Simulation summary

compound & symmetry & case & theory & remark & result \\
\hline
triclinic C$_{12}$H$_8$N$_2$S$_4$ & P$\bar{1}$, No. 2 & - & r2SCAN+D3(BJ) & - & formation energy from the elements 0.03 eV/atom \\
Y4PtCu3 & Pmm2 & - & r2SCAN & - & unit-cell parameter a 3.771 Å; unit cell dimension b 4.458 Å; c-axis length 10.34 Å; calculated density 7.080 g/cm³; mean NN distance 2.796 Å; average distance from Y to its 7 nearest neighbors 2.964 Å \\
Sc2TaRu3 & Cmmm & - & r2SCAN & - & nearest-neighbour Ta–Ru distance 2.69 Å; nearest-neighbour Sc–Ru distance 2.72 Å \\
triclinic CaP$_3$ & P$\bar{1}$, No. 2 & holes in the valence band & r2SCAN+SOC & The undoped crystal's own electrons and holes change the coefficient by 10 μV/K or more up to 10¹⁹ per cm³ at 300 K, up to 10²⁰ at 600 K and up to 10²⁰ at 900 K, and the second set's often at heavier doping and lower temperature too. Those values, of which some even have their sign reversed, hang on the gap, and on giving electrons and holes the same relaxation time. r2SCAN usually makes a gap too narrow. HSE06 gives these bands a gap of 0.33 eV & peak thermoelectric power factor per relaxation time at 300 K for a thermopower magnitude of 100 μV/K or more 5.3 ×10¹⁰ W/(m K² s) \\